Computed values

| Compound | Symmetry | Theory | Result |
|---|---|---|---|
| tetragonal AuCu | I4_1/amd, no. 141 | GGA-PBEsol | conventional cell volume 114.6 Å³; number of atoms in the cell 8; volume per atom 14.32 Å³ |
| tetragonal Mg5TeSe4 | I-4m2, no. 119 | r²SCAN+rVV10 | volume of the conventional unit cell 547.8 Å³; number of atoms in the cell 20 |
| orthorhombic Cu8In | Immm, no. 71 | GGA-PBEsol | conventional cell volume (Z = 2) 223.1 Å³ |
| hexagonal Zr3C2Si | P6_3/mmc, no. 194 | PET-MAD-S 1.6 (machine-learned potential) | volume of the unit cell (Z = 2) 183.4 Å³ |
| orthorhombic NbZrTiN3 | Fmm2, no. 42 | RPBE | unit cell volume 267.0 Å³; number of atoms in the cell 24 |
| orthorhombic MgCd3SeTe3 | Amm2, no. 38 | DFT-LDA | unit cell volume 499.1 Å³; number of formula units Z 2 |
| tetragonal TiBe16Ge15As32 | P-4, no. 81 | r²SCANh | cell volume V (Z = 1) 1261 Å³; volume per atom 19.71 Å³ |
| monoclinic Na3ScV2O8 | C2/m, no. 12 | r²SCAN | conventional cell volume (28 atoms) 365.4 Å³ |